Simulation summary

[r²SCAN+rVV10] Al1 Cl6 Ir1 [C2/c, no. 15]: cell volume = 838.1 Å³, number of atoms in the cell = 32
[PBE] Al1 Au2 Y1 [P6_3/mmc, no. 194]: cell volume (8 atoms) = 163.5 Å³
[r²SCAN+rVV10] Ag1 Co7 [P4/mmm, no. 123]: cell volume = 92.58 Å³, number of formula units Z = 1
[PET-OMat-S (machine-learned potential)] Cu3 Ni3 Sn2 [Pm, no. 6]: cell volume = 108.3 Å³, number of atoms in the cell = 8
[MACE-MPA-0 (machine-learned potential)] Al4 Co1 Ni5 Ta2 [I4/mmm, no. 139]: cell volume (24 atoms) = 304.4 Å³
[r2SCAN] TiTa2AgZnSn2Ge [C2]: cell volume (160 atoms) = 2957 Å³
[PET-MAD-S 1.6 (machine-learned potential)] Hg2Zn2Se3Te [Cm]: cell volume = 440.1 Å³, number of formula units Z = 2
[SevenNet-l3i5 (machine-learned potential)] Ge1 Hf1 O8 Sn1 W1 [Imm2, no. 44]: cell volume (24 atoms) = 284.7 Å³
[Stillinger-Weber (force field)] Cd1 S2 Se1 Zn2 [R3m, no. 160]: cell volume (hexagonal axes, 18 atoms) = 400.3 Å³
[r²SCAN+rVV10] Ge1 Mn3 S7 [P1, no. 1]: cell volume (Z = 1) = 227.0 Å³
[r2SCAN] Ir1 Os1 P2 Rb1 [I-4m2, no. 119]: cell volume = 215.2 Å³, number of formula units Z = 2
[PBE] alpha-PbO2-type SnO2 [Pbcn, no. 60]: cell volume (Z = 4) = 151.3 Å³, volume per atom = 12.61 Å³
[PET-MAD-S 1.6 (machine-learned potential)] I2 Na1 Tl1 [R3m, no. 160]: cell volume (hexagonal axes, Z = 3) = 464.7 Å³
[PBEsol] V2W4C3N3 [P3m1]: cell volume (Z = 1) = 116.6 Å³, volume per atom = 9.717 Å³
[r2SCAN] HfYB4 [Pmmm]: cell volume (Z = 1) = 65.74 Å³
[PBEsol] Bi1 Ge1 O2 Sc2 [P4/nmm, no. 129]: cell volume = 211.2 Å³, number of atoms in the cell = 12
[PBEsol] Ca1 O3 Ta1 [R-3m, no. 166]: cell volume (hexagonal axes, 15 atoms) = 190.1 Å³, volume per atom = 12.67 Å³
[PET-OMAD-S (machine-learned potential)] Al5 As6 In1 [R3, no. 146]: cell volume (hexagonal axes) = 852.3 Å³, number of atoms in the cell = 36
[PBEsol] RbNaS3 [Cmc21] (remark: doubtful): cell volume = 538.9 Å³, number of atoms in the cell = 20
[r²SCAN+rVV10] Lu2 S3 [Pbcn, no. 60]: cell volume = 451.8 Å³, number of atoms in the cell = 20, volume per atom = 22.59 Å³
[LDA] chalcopyrite CdSiAs2 [I-42d]: cell volume = 371.5 Å³, number of atoms in the cell = 16, volume per atom = 23.22 Å³
[r²SCAN+rVV10] Mo1 Si1 Zr1 [Pnma, no. 62]: cell volume (12 atoms) = 201.0 Å³
[r2SCAN] Sc6Ge2SbSe3 [C2/m]: cell volume = 518.9 Å³, number of formula units Z = 2
[r²SCAN+rVV10] Cu4 Na1 S4 [P-3m1, no. 164]: cell volume (9 atoms) = 148.3 Å³